Computed values

CaYSe2F [P4/nmm] was studied in r2SCAN shifted to the HSE06 gap, where its calculated absorption onset relative to the band gap equals 0.18 eV, its absorption threshold for vertical transitions at α = 10 μm⁻¹ equals 3.30 eV, its direct absorption coefficient at 589 nm equals 0.80 per μm and its ideal solar cell efficiency η (thickness L = 0.5 μm, direct absorption) equals 7.2 %.